{"formula": "hexagonal MoTe8W3", "sg": "P-6m2, #187", "xc": "r2SCAN+rVV10 shifted to the HSE06 gap", "refractive index at 589 nm (across c)": 4.97, "refractive index at 589 nm (along c)": 3.87}